WAs in P6$_{3}$mc, hexagonal | PET-OMat-S (machine-learned potential) | conventional cell volume (4 atoms): 70.61 Å³ | volume per atom: 17.65 Å³
RuZrSe in F$\bar{4}$3m, cubic | DFT-HSE06 | conventional cell volume: 220.7 Å³ | number of atoms in the cell: 12
In$_{2}$Ir$_{2}$Sr in Fmmm, orthorhombic | DFT-r2SCAN | conventional cell volume: 451.1 Å³ | number of formula units Z: 4 | volume per atom: 22.55 Å³
Ni10SnSb in C2/m | HISS | conventional cell volume (24 atoms): 278.2 Å³ | volume per atom: 11.59 Å³
AgNb$_{2}$ in C2/m, monoclinic | MACE-MPA-0 (machine-learned potential) | conventional cell volume (Z = 2): 108.2 Å³
C$_{4}$O$_{6}$ in P2$_{1}$/c, monoclinic | r2SCAN+D4 | conventional cell volume: 221.0 Å³ | number of formula units Z: 2
ordered Cd$_{0.75}$Zn$_{0.25}$Se in P$\bar{4}$3m, cubic | DFT-r2SCAN | conventional cell volume: 216.9 Å³ | number of atoms in the cell: 8
RuTiH$_{3}$ in Cmcm, orthorhombic | DFT-r2SCAN | conventional cell volume (Z = 4): 156.2 Å³
Ni$_{4}$NbAs$_{2}$ in P4$_{2}$/mnm, tetragonal | DFT-r2SCAN | conventional cell volume: 177.7 Å³ | number of formula units Z: 2 | volume per atom: 12.69 Å³
Al$_{8}$Pd$_{4}$Sr in I4/mmm, tetragonal | r2SCAN+rVV10 | conventional cell volume: 426.1 Å³ | number of formula units Z: 2
TiTaHf$_{2}$O$_{8}$ in P$\bar{4}$m2, tetragonal | DFT-PBE | conventional cell volume (Z = 1): 130.2 Å³
RbInTeSe in R3m | r2SCAN+rVV10 | conventional cell volume (hexagonal axes, 12 atoms): 382.1 Å³
SrSeO$_{3}$ in P2$_{1}$/m, monoclinic | DFT-PBEsol | conventional cell volume: 150.4 Å³ | number of atoms in the cell: 10
Rb2LiRhCl6 in P-3m1 | r2SCAN+rVV10 | conventional cell volume (10 atoms): 243.6 Å³
Cr$_{9}$NiCa$_{10}$O$_{40}$ in I$\bar{4}$m2, tetragonal | r2SCAN+U | conventional cell volume (120 atoms): 1634 Å³
MnSrNa$_{2}$P$_{2}$O$_{8}$ in P$\bar{3}$m1, trigonal | DFT-r2SCAN | conventional cell volume: 168.7 Å³ | number of atoms in the cell: 14